DFT results

Formula  Space group  Case  Theory  Remark  Result
NiNb  Pmma, No. 51  -  DFT-r2SCAN  -  density 8.953 g/cm³; mean distance to the nearest neighbour 2.619 Å; lattice constant a 4.374 Å; lattice constant b 2.695 Å; lattice constant c 4.771 Å; mean distance from the Ni site to its 12 nearest neighbours 2.697 Å
PtSb on a c-BN (110) substrate  -  -  DFT-r2SCAN  -  interface energy 3.46 J/m²
GaAg3Ca2Ge4  P-4m2, No. 115  -  DFT-r2SCAN  -  volume 20 Å³/atom
SnHgRbCs  Amm2, No. 38  neutral V(Sn) defect (6-fold site), relative to the pure elements, supercell of 32 atoms  DFT-HSE06  doubtful: it includes the strain energy of another functional's geometry  defect formation energy 1.5 eV
MnCd4S4Se  I-4, No. 82  alternating spin-up and spin-down (001) planes  DFT-PBEsol  -  net moment 0.0 μB/atom
CaSr10Ba6  P-31m, No. 162  -  DFT-r2SCAN  -  energy above hull 75 meV/atom; cohesive energy 1.84 eV/atom; density 2.85 g/cm³
AlGaZnO4  Imma, No. 74  -  DFT-r2SCAN  -  computed band gap 3.9 eV
ZnHg3SeSTe2  P3m1, No. 156  SL with (m, n) = (1, 1)  WC  -  energy of formation -0.2 eV/atom
tetragonal TiGa3 (112)/C49 ZrSi2 (010) stack  -  -  r2SCAN+rVV10  -  work of separation 3.15 J/m²; shortest distance across 2.66 Å; contact potential -0.19 eV
AlGaZnS4  I-4, No. 82  +2.4% isotropic strain within the (001) plane  DFT-r2SCAN  -  lattice constant a 5.430 Å; lattice constant c 10.13 Å; density 3.228 g/cm³; mean distance to the nearest neighbour 2.286 Å; shortest distance from Zn to its first shell of neighbours 2.361 Å; longest distance from Zn to its first shell of neighbours 2.361 Å
szomolnokite (FeSO4·H2O)  C2/c  -  HSEsol  in its own antiferromagnetic order  net moment 0.0 μB/atom
Zr2ScLa3Mg2O2  Fmmm, No. 69  -  DFT-PBEsol  -  bulk modulus 79 GPa
AuPd5As  P4/mmm, No. 123  neutral V(Pd) defect (11-fold site), simulation box of 28 atoms  DFT-r2SCAN  -  density of states within about 0.4 eV of the Fermi level 0.500 states/eV per atom
Ba3CdTa2O9  P-3m1  electrons  r2SCAN + spin-orbit coupling  -  Seebeck coefficient at 600 K (doping 1e+18 per cm³) -674 μV/K; Seebeck coefficient at 600 K (doping 1e+19 per cm³) -476 μV/K; Seebeck coefficient at 600 K (doping 1e+20 per cm³) -288 μV/K; Seebeck coefficient at 600 K (doping 1e+21 per cm³) -148 μV/K
HAlTeO5  C2/c, No. 15  -  mBJ  -  computed band gap 4.0 eV
ITZO glass (Sn:Zn:In = 38:32:30)  -  -  DFT-r2SCAN  a learned potential made the glass  static dielectric constant 15.459